Calculated properties

We ran the study of a defect in HSE06 (with r²SCAN's lattice and size correction) on a La-for-Ba substitution (La_Ba) in β-Ba₂TiO₄ and found that its defect acceptor ionization energy E_A − E_V calculated with HSE06 is 5.49 eV, its deepest defect transition level measured from the nearer of the VBM and CBM (HSE06) is 0.68 eV and its E_C − E_D of the dopant (HSE06) is 0.68 eV.
When Li₃CeBi₂ (C2/m) is calculated with DFT-PBEsol, the max. atomic spin moment m_s is 0.944 μ_B.
We ran r²SCAN+U on Sr₆Fe₅O₁₅ (P1) and found that its effective DOS N_v (T = 300 K) is 4.1e+20 cm⁻³, its energy offset ΔE to the next same-spin valence band is 0.04 eV and its energy separation between the spin-up and spin-down valence-band maxima is 0.04 eV.
When Bi₄TeS₅ (C2/m) is calculated with r²SCAN+rVV10 shifted to the HSE06 gap, the calculated absorption onset energy minus bandgap is 0.12 eV, the direct-transition absorption onset at α = 10 × 10⁴ cm⁻¹ is 1.35 eV, the 589 nm absorption coefficient due to k-conserving transitions is 59 per μm and the ideal PCE at 0.5 μm absorber thickness (direct transitions only) is 29.5 %.
We ran EAM (force field) on FeNiAl₂ (P4/mmm) and found that its lowest optical-branch frequency at the BZ center (negative for an imaginary mode) is 160.9 1/cm.
We ran DFT-HSE06 on Hg₂Zn₃S₅ (R3m) (under uniaxial strain of +2% in the [112̄0] direction, other dimensions fixed) and found that its lowest optical-branch frequency at the BZ center (negative for an imaginary mode) is 25.70 1/cm.
We ran r²SCAN with HSE06 band edges on Al₂O₃ with a crystalline Hf₃TaC₄ metal gate (remark: a learned potential made the glass; doubtful) and found that its hole injection barrier is 4.178 eV.
We ran TPSSh on MgBe₅S₂Te₄ (P3m1) (uniaxial strain ε = -3% along [0001]) and found that its V/N is 21 Å³ per atom.